First-principles data

Ba2Pd3Sn4Ge (P-4m2) by DFT-r2SCAN => bare Drude plasma energy 3.79 eV, minimum unscreened plasma energy over polarizations 1.82 eV, first (lowest) plasmon energy 11.58 eV, −Re(ε)/Im(ε) at a wavelength of 633 nm 0.64, solar-weighted absorptance of an optically thick sample 39 %, luminous transmittance T_lum for a 10 nm thin film 40 %
BaGaBi₂ (P4/mmm) by r²SCAN+rVV10 => bare Drude plasma energy 5.69 eV, minimum unscreened plasma energy over polarizations 3.14 eV, first (lowest) plasmon energy 10.85 eV, −Re(ε)/Im(ε) at a wavelength of 633 nm 0.77, solar-weighted absorptance of an optically thick sample 28 %, luminous transmittance T_lum for a 10 nm thin film 24 %
Zr5In6 (Immm) by DFT-r2SCAN => bare Drude plasma energy 2.67 eV, minimum unscreened plasma energy over polarizations 1.88 eV, first (lowest) plasmon energy 14.06 eV, solar-weighted absorptance of an optically thick sample 43 %, luminous transmittance T_lum for a 10 nm thin film 24 %, width of the hyperbolic region 0.00 eV
Ti₃Ru₂ (P4/mmm) by DFT-r2SCAN => bare Drude plasma energy 3.51 eV, minimum unscreened plasma energy over polarizations 2.64 eV, first (lowest) plasmon energy 10.43 eV, solar-weighted absorptance of an optically thick sample 43 %, luminous transmittance T_lum for a 10 nm thin film 12 %, width of the hyperbolic region 0.00 eV